First-principles data

## La₄B₂N₅ (space group #12)
r2SCAN results
minimum plasma frequency over polarization directions: 1.00 eV
intermediate-to-maximum principal plasma frequency ratio: 0.59
solar absorptance αs (flat surface): 73 %
visible light transmittance of a film 10 nm thick: 66 %
Q_LSP (−ε′/ε″) at 633 nm: 0.00
633 nm reflectivity: 23 %

## Rb₂NaUS₄ (rubidium sodium uranium sulfide) (space group #10)
HSE06 results
calculated band gap: 2.32 eV

## Ca₂Al₂Ge₃ (calcium aluminum germanide) (space group #12)
r2SCAN results
absorptive part ε2 of the interband dielectric function averaged from 800 to 2500 nm: 8.6

## TaPt6Cu (space group P4/mmm)
r2SCAN results
remark: metallic, and in good metals electrons carry most of the heat
bulk modulus divided by modulus of rigidity: 2.81
longitudinal wave velocity: 4.42 km/s
speed of sound (transverse waves): 2.17 km/s
mean sound velocity vm: 2.44 km/s
Debye temperature TD: 294 K
minimum lattice thermal conductivity κ_min: 0.80 W/m·K

## intermetallic BaAgGa₂ (space group #166)
r2SCAN results
ρλ figure of merit along the worst transport axis: 30.9 ×10⁻¹⁶ Ω m²

## PbNpP₂O₈ (space group #148)
r2SCAN results
μ_Np: 2.65 μB

## BaAgMgF₇ (barium silver magnesium fluoride) (space group #14)
r2SCAN results
Bader volume averaged over Ag sites: 12.3 Å3
Bader volume averaged over Ba sites: 23.6 Å3
Bader volume averaged over Mg sites: 4.5 Å3
Bader volume averaged over F sites: 13.7 Å3

## BiNbO₄ (bismuth niobium oxide) (space group #52), neutral O vacancy (V_O), 8e site (0.08, 0.1, 0.91), under O-rich conditions
r2SCAN results
formation enthalpy: 4.29 eV